compound & space group & theory & unit cell volume [Å³] & number of formula units Z & volume per atom [Å³] \\
\hline
LaNiNb2O7F & P4/mmm & r²SCAN & 172.7 & 1 & 14.40 \\